Computed values

PET-MAD-S 1.6 (machine-learned potential) run on AgCu4Sn [F-43m] finished: ΔHf = 0.04 eV/atom
r²SCAN+rVV10 run on Tl2GeCl2F4 [C2/m] finished: ΔHf = -2.02 eV/atom
r2SCAN meta-GGA run on Co1 Fe8 Y3 [#166] finished: ΔHf = -0.03 eV/atom
DFT (PBEsol) run on Al3 Ga1 Pd2 Sc3 [#174] finished: ΔHf = -0.82 eV/atom
DFT-LDA run on zinc silicate [#74] (remark: doubtful: it includes the strain energy of another functional's geometry) finished: ΔHf = -2.24 eV/atom [observed: Zn2SiO4 (R-3): formation enthalpy = -1636.7 kJ/mol (298 K)]
r²SCAN+rVV10 run on Br6 Na2 Pa1 [#136] finished: ΔHf = -1.74 eV/atom
r2SCAN meta-GGA run on aluminum diboride [#191] finished: ΔHf = -0.05 eV/atom [observed: formation enthalpy = -67 kJ/mol (hexagonal)]
r²SCAN+rVV10 run on Cl12 H6 Re1 [#2] finished: ΔHf = -0.68 eV/atom
r2SCAN meta-GGA run on Al2 Ca4 Mg1 O14 Si3 [#1] finished: ΔHf = -3.26 eV/atom
r2SCAN meta-GGA run on B1 Rh2 [#62] finished: ΔHf = -0.23 eV/atom
r²SCAN+rVV10 run on La6PdTe2 [P-62m] finished: ΔHf = -1.00 eV/atom
r2SCAN meta-GGA run on Co8 La1 Ni1 Si4 [#140] finished: ΔHf = -0.41 eV/atom
r2SCAN meta-GGA run on Au2 Ga1 Sn1 Sr1 [#119] finished: ΔHf = -0.56 eV/atom
r2SCAN meta-GGA run on Mg1 O8 Sb2 Ti1 [#71] finished: ΔHf = -2.27 eV/atom
r2SCAN meta-GGA run on Au4 Ba2 Ge3 Pd1 [#115] finished: ΔHf = -0.51 eV/atom
HSE06 hybrid DFT run on Mo2 O6 Ta1 [#136] finished: ΔHf = -2.23 eV/atom